Calculated properties

With r2SCAN, we obtain for the (100) surface plane of IrSn₂ (space group Fm3̄m) (terminated by half a layer of Sn over Ir) an outward displacement of the outermost Sn atoms relative to the slab centre of -0.30 angstrom. With r²SCAN+rVV10, we obtain for the (011̄) surface plane of Sm(NH₂SO₃)₃·2H₂O (space group P1̄) (terminated by O (out of HO) over H, H (out of HO) and O) an outward displacement of the outermost O atoms relative to the slab centre of 0.02 angstrom. With r2SCAN, we obtain for the (100) surface of BaLaSi2 (space group Cmcm) (ending in BaLaSi2 over BaLaSi2) an outward displacement of the outermost Si atoms relative to the slab centre of -0.18 angstrom and an outward displacement of the outermost La atoms relative to the slab centre of -0.19 angstrom. With r2SCAN, we obtain for the (010) surface plane of GdAu (space group Cmcm) (terminated by Gd over Au) an outward displacement of the outermost Gd atoms relative to the slab centre of -0.10 angstrom. With r2SCAN, we obtain for the (110) surface plane of Tb₂Ni₂In (space group Cmmm) (terminated by Tb over Ni) an outward displacement of the outermost Tb atoms relative to the slab centre of -0.12 angstrom. Calculations on the (100) surface of Sr3Ga4O9 (space group P-1) (ending in O over Sr) with r2SCAN yield an outward displacement of the outermost O atoms relative to the slab centre of -0.10 angstrom. Calculations on the (201̄) surface plane of FeRh₂Se₄ (space group C2/m) (terminated by Se over Rh, Se and Fe) with r2SCAN yield an outward displacement of the outermost Se atoms relative to the slab centre of -0.04 angstrom. With r2SCAN, we obtain for the (010) surface plane of ZnAu₂F₈ (space group P2₁/c) (terminated by F over AuF₂ (out of AuF₃), F (out of AuF₃) and Zn) an outward displacement of the outermost F atoms relative to the slab centre of -0.14 angstrom. With r2SCAN, we obtain for the (010) surface plane of ZnVSF₅ (space group P1̄) (terminated by half a layer of V over 3 F) an outward displacement of the outermost V atoms relative to the slab centre of -1.40 angstrom. Calculations on the (001) surface plane of ordered Cd₀.₂Zn₀.₈Se (space group I4̄m2) (terminated by half a layer of Cd over Se) with r2SCAN yield an outward displacement of the outermost Cd atoms relative to the slab centre of -1.26 angstrom. With r2SCAN, we obtain for the (011̄2) surface plane of Ca₃Ag₂Al₇ (space group R3̄m) (terminated by AgAl₂ over Ca) an outward displacement of the outermost Ag atoms relative to the slab centre of -0.15 angstrom and an outward displacement of the outermost Al atoms relative to the slab centre of -0.08 angstrom. Calculations on the (201̄) surface plane of yttrium oxyorthogermanate (space group C2/c) (terminated by O over O) with r2SCAN yield an outward displacement of the outermost O atoms relative to the slab centre of -0.43 angstrom. Calculations on the (103) surface plane of MgCo₂B₂ (space group I4/mmm) (terminated by Co over B) with r2SCAN yield an outward displacement of the outermost Co atoms relative to the slab centre of -0.04 angstrom. With r²SCAN+rVV10, we obtain for the (001) surface plane of magnesium telluride (space group P4₂/mnm) (terminated by MgTe over MgTe) an outward displacement of the outermost Mg atoms relative to the slab centre of -0.41 angstrom and an outward displacement of the outermost Te atoms relative to the slab centre of 0.18 angstrom. With r2SCAN, we obtain for the (100) surface plane of half-Heusler MnIrSb (space group F4̄3m) (terminated by half a layer of Ir over MnSb) an outward displacement of the outermost Ir atoms relative to the slab centre of -0.25 angstrom. Calculations on the (110) surface plane of Y₅Rh₄Ir (space group P4/mmm) (terminated by Y₅Rh₄Ir over Y₅Rh₄Ir) with r2SCAN yield an outward displacement of the outermost Y atoms relative to the slab centre of 0.06 angstrom, an outward displacement of the outermost Rh atoms relative to the slab centre of -0.21 angstrom and an outward displacement of the outermost Ir atoms relative to the slab centre of -0.18 angstrom.